Simulation summary

Formula & Symmetry & Method & Result \\
\hline
O4SrTe & P2/c & r2SCAN & 5s orbital population per Te atom (occupied states) 0.7; normalized first moment of the occupied Te 5s projected density of states about the VBM -9.43 eV; 5p orbital population per Te atom (occupied states) 1.3; normalized first moment of the occupied Te 5p projected density of states about the VBM -5.18 eV; 2p orbital population per O atom (occupied states) 5.1; normalized first moment of the occupied O 2p projected density of states about the VBM -2.19 eV \\
Sc4Ni2In5 & P2/m & r2SCAN & 3d orbital population per Sc atom (occupied states) 1.9; centroid of the occupied Sc 3d PDOS (E_F = 0) -1.83 eV; 3d orbital population per Ni atom (occupied states) 8.8; centroid of the occupied Ni 3d PDOS (E_F = 0) -2.13 eV; 5s orbital population per In atom (occupied states) 1.2; centroid of the occupied In 5s PDOS (E_F = 0) -5.71 eV \\
Ga4GdNi & Cmcm & r2SCAN & 5d orbital population per Gd atom (occupied states) 2.4; centroid of the occupied Gd 5d PDOS (E_F = 0) -2.91 eV; 4f orbital population per Gd atom (occupied states) 7.1; centroid of the occupied Gd 4f PDOS (E_F = 0) -5.39 eV; 3d orbital population per Ni atom (occupied states) 8.9; centroid of the occupied Ni 3d PDOS (E_F = 0) -2.41 eV \\
H5NO10P3Sm & P-1 & r²SCAN+rVV10 & 2p orbital population per N atom (occupied states) 4.2; normalized first moment of the occupied N 2p projected density of states about the VBM -6.62 eV; 1s orbital population per H atom (occupied states) 0.4; normalized first moment of the occupied H 1s projected density of states about the VBM -6.76 eV; 5d orbital population per Sm atom (occupied states) 1.1; normalized first moment of the occupied Sm 5d projected density of states about the VBM -3.36 eV \\
antiferroelectric H6NO4P & - & r²SCAN+rVV10 & 2p orbital population per N atom (occupied states) 4.2; normalized first moment of the occupied N 2p projected density of states about the VBM -6.15 eV; 1s orbital population per H atom (occupied states) 0.4; normalized first moment of the occupied H 1s projected density of states about the VBM -6.61 eV; 3p orbital population per P atom (occupied states) 1.1; normalized first moment of the occupied P 3p projected density of states about the VBM -4.93 eV \\
AlIrNbNi & I-4m2 & r2SCAN & 3p orbital population per Al atom (occupied states) 2.4; centroid of the occupied Al 3p PDOS (E_F = 0) -4.03 eV \\
C10H14MnN8O2 & P-1 & r²SCAN+rVV10 & 2p orbital population per N atom (occupied states) 3.3; normalized first moment of the occupied N 2p projected density of states about the VBM -4.63 eV; 1s orbital population per H atom (occupied states) 0.7; normalized first moment of the occupied H 1s projected density of states about the VBM -6.31 eV \\
Cd2MgO3 & P-3m1 & r2SCAN & 4d orbital population per Cd atom (occupied states) 9.9; normalized first moment of the occupied Cd 4d projected density of states about the VBM -6.69 eV; 2p orbital population per O atom (occupied states) 5.4; normalized first moment of the occupied O 2p projected density of states about the VBM -2.01 eV \\
C10H10Cl10Cu3N2 & P-1 & r²SCAN+rVV10 & 2p orbital population per N atom (occupied states) 3.0; normalized first moment of the occupied N 2p projected density of states about the VBM -6.91 eV; 1s orbital population per H atom (occupied states) 0.6; normalized first moment of the occupied H 1s projected density of states about the VBM -6.65 eV; 3d orbital population per Cu atom (occupied states) 9.4; normalized first moment of the occupied Cu 3d projected density of states about the VBM -2.00 eV \\
InLa2Si3Zn4 & P-4m2 & r2SCAN & 5s orbital population per In atom (occupied states) 1.3; centroid of the occupied In 5s PDOS (E_F = 0) -6.32 eV; 5p orbital population per In atom (occupied states) 2.5; centroid of the occupied In 5p PDOS (E_F = 0) -3.72 eV; 3p orbital population per Si atom (occupied states) 3.5; centroid of the occupied Si 3p PDOS (E_F = 0) -3.53 eV \\
MnNiSi2Zr & I-4m2 & r2SCAN & 3p orbital population per Si atom (occupied states) 3.1; centroid of the occupied Si 3p PDOS (E_F = 0) -4.06 eV \\
BaO8P2Zr & P-3 & r2SCAN & 2p orbital population per O atom (occupied states) 5.0; normalized first moment of the occupied O 2p projected density of states about the VBM -2.51 eV \\
AuBaGa & P63/mmc & r2SCAN & 4p orbital population per Ga atom (occupied states) 2.7; centroid of the occupied Ga 4p PDOS (E_F = 0) -2.02 eV \\
Ga4MgSn3Sr2 & P-4m2 & r2SCAN & 5p orbital population per Sn atom (occupied states) 2.9; centroid of the occupied Sn 5p PDOS (E_F = 0) -3.55 eV \\
Sr2LaCu3O6 & P4/mmm & r²SCAN+U & 5d orbital population per La atom (occupied states) 1.2; normalized first moment of the occupied La 5d projected density of states about the VBM -3.31 eV; 4f orbital population per La atom (occupied states) 0.3; normalized first moment of the occupied La 4f projected density of states about the VBM -2.07 eV; 3d orbital population per Cu atom (occupied states) 9.3; normalized first moment of the occupied Cu 3d projected density of states about the VBM -3.26 eV \\
Al2O12Se3 & Pbcn & r2SCAN & 3p orbital population per Al atom (occupied states) 0.7; normalized first moment of the occupied Al 3p projected density of states about the VBM -5.78 eV; 4p orbital population per Se atom (occupied states) 1.4; normalized first moment of the occupied Se 4p projected density of states about the VBM -5.82 eV; 2p orbital population per O atom (occupied states) 4.9; normalized first moment of the occupied O 2p projected density of states about the VBM -2.47 eV \\
La8P3Te4S & R-3m & r²SCAN+rVV10 & 5d orbital population per La atom (occupied states) 2.1; 4f orbital population per La atom (occupied states) 0.2; centroid of the occupied La 4f PDOS (E_F = 0) -2.30 eV; 3p orbital population per P atom (occupied states) 3.7; centroid of the occupied P 3p PDOS (E_F = 0) -2.69 eV; 5s orbital population per Te atom (occupied states) 1.6 \\
Mo3Rh5 & Cmmm & r2SCAN & 4d orbital population per Mo atom (occupied states) 5.1; centroid of the occupied Mo 4d PDOS (E_F = 0) -3.03 eV; 4d orbital population per Rh atom (occupied states) 8.2; centroid of the occupied Rh 4d PDOS (E_F = 0) -3.26 eV \\
thorium brannerite (O6ThTi2) & - & r2SCAN & 6d orbital population per Th atom (occupied states) 1.3; normalized first moment of the occupied Th 6d projected density of states about the VBM -2.88 eV; 5f orbital population per Th atom (occupied states) 0.6; normalized first moment of the occupied Th 5f projected density of states about the VBM -1.54 eV; 3d orbital population per Ti atom (occupied states) 1.9; normalized first moment of the occupied Ti 3d projected density of states about the VBM -2.95 eV \\
Tl2Zn(H2P2O7)2·2H2O & P-1 & r2SCAN & 6s orbital population per Tl atom (occupied states) 2.0; normalized first moment of the occupied Tl 6s projected density of states about the VBM -1.81 eV; 6p orbital population per Tl atom (occupied states) 0.4; normalized first moment of the occupied Tl 6p projected density of states about the VBM -2.82 eV; 3d orbital population per Zn atom (occupied states) 10; normalized first moment of the occupied Zn 3d projected density of states about the VBM -3.20 eV \\
Ir5La8Pt & I-4 & r2SCAN & 5d orbital population per La atom (occupied states) 2.1; centroid of the occupied La 5d PDOS (E_F = 0) -2.48 eV; 4f orbital population per La atom (occupied states) 0.2; centroid of the occupied La 4f PDOS (E_F = 0) -2.06 eV; 5d orbital population per Ir atom (occupied states) 8.1; centroid of the occupied Ir 5d PDOS (E_F = 0) -2.27 eV \\
KAlGeO4 & P63 & r2SCAN & 4p orbital population per Ge atom (occupied states) 1.0; normalized first moment of the occupied Ge 4p projected density of states about the VBM -3.81 eV; 2p orbital population per O atom (occupied states) 5.2; normalized first moment of the occupied O 2p projected density of states about the VBM -1.95 eV \\
Ac4CuO7 & C2/m & r²SCAN+U & 3d orbital population per Cu atom (occupied states) 9.3; normalized first moment of the occupied Cu 3d projected density of states about the VBM -3.74 eV; 6d orbital population per Ac atom (occupied states) 1.1; normalized first moment of the occupied Ac 6d projected density of states about the VBM -2.21 eV; 5f orbital population per Ac atom (occupied states) 0.4; normalized first moment of the occupied Ac 5f projected density of states about the VBM -1.64 eV \\
AgSr6Zn5 & Cmmm & r2SCAN & 4d orbital population per Ag atom (occupied states) 9.9; centroid of the occupied Ag 4d PDOS (E_F = 0) -4.81 eV; 3d orbital population per Zn atom (occupied states) 10; centroid of the occupied Zn 3d PDOS (E_F = 0) -7.18 eV \\
Al3CrMg2S8 & R-3m & r2SCAN & 3p orbital population per Al atom (occupied states) 1.7; 3d orbital population per Cr atom (occupied states) 4.6; normalized first moment of the occupied Cr 3d projected density of states about the VBM -1.50 eV; 3p orbital population per S atom (occupied states) 4.9; normalized first moment of the occupied S 3p projected density of states about the VBM -2.20 eV \\
CSSc4Se2 & P2/m & r2SCAN & 3d orbital population per Sc atom (occupied states) 1.8; centroid of the occupied Sc 3d PDOS (E_F = 0) -3.33 eV; 2p orbital population per C atom (occupied states) 3.5; centroid of the occupied C 2p PDOS (E_F = 0) -2.65 eV; 4p orbital population per Se atom (occupied states) 4.8; centroid of the occupied Se 4p PDOS (E_F = 0) -4.39 eV \\
AgCu7 & P-1 & r2SCAN & 3d orbital population per Cu atom (occupied states) 9.8; centroid of the occupied Cu 3d PDOS (E_F = 0) -2.91 eV; 4d orbital population per Ag atom (occupied states) 9.8; centroid of the occupied Ag 4d PDOS (E_F = 0) -5.52 eV \\
Cm(CO3)F & P-62m & r2SCAN & number of electrons in occupied 6d states per curium atom 1.0; centre of the filled Cm 6d band with respect to the valence band maximum -4.40 eV; number of electrons in occupied 5f states per curium atom 7.1; centre of the filled Cm 5f band with respect to the valence band maximum -0.94 eV; 2p orbital population per C atom (occupied states) 1.4; normalized first moment of the occupied C 2p projected density of states about the VBM -6.22 eV \\
C26H16CuN4O4 & P-1 & r²SCAN+rVV10 & 2p orbital population per N atom (occupied states) 3.6; normalized first moment of the occupied N 2p projected density of states about the VBM -4.34 eV; 1s orbital population per H atom (occupied states) 0.7; normalized first moment of the occupied H 1s projected density of states about the VBM -6.25 eV; 3d orbital population per Cu atom (occupied states) 9.3; normalized first moment of the occupied Cu 3d projected density of states about the VBM -2.24 eV \\
Mo3Se3Tl & P63/m & r²SCAN+rVV10 & 6s orbital population per Tl atom (occupied states) 1.9; centroid of the occupied Tl 6s PDOS (E_F = 0) -5.78 eV; 6p orbital population per Tl atom (occupied states) 1.0; 4d orbital population per Mo atom (occupied states) 5.2; centroid of the occupied Mo 4d PDOS (E_F = 0) -3.19 eV; 4p orbital population per Se atom (occupied states) 4.4 \\
CInNb3 & Cmcm & r2SCAN & 4d orbital population per Nb atom (occupied states) 4.1; centroid of the occupied Nb 4d PDOS (E_F = 0) -2.60 eV; 5s orbital population per In atom (occupied states) 1.0; centroid of the occupied In 5s PDOS (E_F = 0) -6.49 eV; 5p orbital population per In atom (occupied states) 2.3; centroid of the occupied In 5p PDOS (E_F = 0) -2.73 eV \\
Au3Ca2In & Imm2 & r2SCAN & 5d orbital population per Au atom (occupied states) 9.8; centroid of the occupied Au 5d PDOS (E_F = 0) -4.77 eV; 5s orbital population per In atom (occupied states) 1.6; centroid of the occupied In 5s PDOS (E_F = 0) -5.48 eV; 5p orbital population per In atom (occupied states) 2.5; centroid of the occupied In 5p PDOS (E_F = 0) -2.43 eV \\